Within HISS, Bi1 I1 Sr2 (P4/mmm) (P2/m configuration, 67% heteroatomic pairs) (remark: doubtful: it includes the strain energy of another functional's geometry) is found to have a ΔE relative to the R$\bar{3}$m configuration of 68.03 meV atom⁻¹.